First-principles data

When NdCr$_4$Al$_8$ (I4/mmm, No. 139) is calculated with r2SCAN meta-GGA, the DOS(E$_F$) is 0.27 per eV per atom.
We ran r2SCAN meta-GGA on CmSi2 (I41/amd) and found that its DOS(E$_F$) is 0.44 per eV per atom.
When MgPd$_5$ (C2/m, No. 12) is calculated with r2SCAN meta-GGA, the DOS(E$_F$) is 1.21 per eV per atom.
We ran r2SCAN meta-GGA on VRhGe (Pnma, No. 62) and found that its DOS(E$_F$) is 0.77 per eV per atom.